Calculated properties

Ta₃Zr₄ (space group #191) by r2SCAN meta-GGA => electronic density of states at the Fermi level N(EF) 1.29 per eV per atom